DFT results

In2NP [Pmc21] by r²SCAN-L → unit cell volume (8 atoms) 162.5 Å³, volume per atom 20.31 Å³
SnGaO<sub>2</sub>F [P4mm] by r2SCAN → unit cell volume 68.70 Å³, number of formula units Z 1
Pd12Al3Bi intermetallic [P4/mmm] by r2SCAN → cell volume V 242.9 Å³, number of formula units Z 1
rutile niobium dioxide by CHGNet 0.3.0 (machine-learned potential) → unit cell volume 73.47 Å³, number of formula units Z 2